Computed values

- SrRh₂(SeO₃)₄ (space group P2/m): r²SCAN elastic constant (C11) 94.4 GPa, elastic constant (C12) 42.1 GPa, elastic constant (C13) 31.8 GPa, elastic constant (C22) 190 GPa, elastic constant (C23) 48.0 GPa, elastic constant (C33) 91.1 GPa
- La₁₁Y₅O₂₄ (space group C2): r²SCAN elastic constant (C11) 189 GPa, elastic constant (C12) 96.3 GPa, elastic constant (C13) 85.8 GPa, elastic constant (C22) 175 GPa, elastic constant (C23) 99.4 GPa, elastic constant (C33) 193 GPa
- LaCuSe₂ (space group P2₁/c): r²SCAN+rVV10 bulk over shear modulus 2.65, longitudinal sound speed 4.07 km/s, transverse sound speed 2.04 km/s, mean sound speed 2.29 km/s, Debye temperature 238 K, minimum lattice thermal conductivity 0.55 W/(m K)
- Sc₃Co₂ (space group C2/m): r²SCAN Neel temperature 270 K, mean field temperature 413 K, Curie Weiss temperature 301 K, slowest magnon speed 13 km/s